Calculated properties

Sc2TeS2 [Immm] by Boltzmann equation in r2SCAN+rVV10 => wave-like tunneling fraction of the lattice thermal conductivity at room temperature from the Boltzmann transport equation with r2SCAN 2.33 %, κ_ph anisotropy ratio (max/min, 300 K, r2SCAN-BTE) 1.55, lowest directional κ_L at room temperature (r2SCAN, phonon BTE) 5.33 W/(m K), mean relative spectral width of the phonon modes at room temperature from Boltzmann transport theory at the r²SCAN level 2.98 %, orientation-averaged phonon thermal conductivity at room temperature from r²SCAN Boltzmann transport calculations 6.83 W/(m K)